DFT results

PBEsol predicts that CaPb3 intermetallic (space group #221) has a conventional cell volume of 115.0 Å³ and a number of atoms in the cell of 4. MACE-MPA-0 (machine-learned potential) predicts that ThPSe (space group #129) has a conventional cell volume (6 atoms) of 138.3 Å³. PBEsol predicts that the magnesium lead oxide MgPbO3 (space group #161) has a conventional cell volume (hexagonal axes, 30 atoms) of 363.5 Å³. PBEsol predicts that the cadmium mercury selenide Cd3HgSe4 (space group #160) has a conventional cell volume (hexagonal axes) of 679.5 Å³ and a number of formula units Z of 3. r²SCAN predicts that MnZnF4 (space group P-1) (remark: not the ground state) has a conventional cell volume (24 atoms) of 289.2 Å³. revPBE+D3 predicts that Heusler Ni2TiIn has a conventional cell volume (Z = 4) of 218.1 Å³. r²SCAN+D3(BJ) gives HfTeHBr (space group #160) a conventional cell volume (hexagonal axes) of 248.0 Å³ and a number of atoms in the cell of 12. r²SCAN+rVV10 gives Mg3NiPd2 (space group P4/mmm) a conventional cell volume (6 atoms) of 89.20 Å³ and a volume per atom of 14.87 Å³. r²SCAN gives Ag2CdSnTe4 (space group P-42m) a conventional cell volume of 271.7 Å³ and a number of formula units Z of 1. HSE06 gives Ba2PbTeO6 (space group #148) a conventional cell volume (hexagonal axes) of 485.7 Å³, a number of formula units Z of 3 and a volume per atom of 16.19 Å³. r²SCAN+SOC gives HfSc2Au (space group P4/mmm) a conventional cell volume of 84.76 Å³ and a number of atoms in the cell of 4. LDA gives PtCuAl intermetallic (space group #74) a conventional cell volume (12 atoms) of 155.0 Å³. AM05 gives the cesium thulium zinc telluride CsTmZnTe3 (space group #63) a conventional cell volume (24 atoms) of 853.2 Å³. PBEsol predicts that Fe5In intermetallic (space group #123) has a conventional cell volume of 74.17 Å³ and a number of atoms in the cell of 6. r²SCAN+rVV10 gives the rubidium hafnium selenide RbHf2Se6 (space group #71) a conventional cell volume of 454.1 Å³ and a number of formula units Z of 2. r²SCAN+U+rVV10 predicts that the rubidium chromium chloride RbCrCl3 (space group #14) has a conventional cell volume (Z = 4) of 513.0 Å³. r²SCAN predicts that Cr3Rh4 intermetallic (space group #12) has a conventional cell volume of 179.7 Å³ and a number of atoms in the cell of 14. SevenNet-l3i5 (machine-learned potential) predicts that the barium bismuth oxide Ba2Bi2O5 (space group #14) has a conventional cell volume of 359.4 Å³ and a number of atoms in the cell of 18. PBEsol predicts that the rubidium molybdenum selenide Rb3MoSe4 (space group #217) has a conventional cell volume (Z = 2) of 545.9 Å³ and a volume per atom of 34.12 Å³. MACE-MPA-0 (machine-learned potential) gives the calcium strontium titanium oxide CaSrTi2O6 (space group #25) a conventional cell volume of 122.5 Å³, a number of atoms in the cell of 10 and a volume per atom of 12.25 Å³. PBE+U predicts that Cu3Mn2SbO6 (space group #12) has a conventional cell volume (24 atoms) of 320.9 Å³. LDA gives Cs3RbOBr2 (space group #71) a conventional cell volume of 513.6 Å³ and a number of formula units Z of 2. r²SCAN predicts that Ca6Ti3Ta5N14 (space group R-3m) has a conventional cell volume (hexagonal axes) of 971.0 Å³ and a number of atoms in the cell of 84. PBEsol gives FeCo3Ni2 intermetallic (space group #38) a conventional cell volume (12 atoms) of 125.9 Å³ and a volume per atom of 10.49 Å³.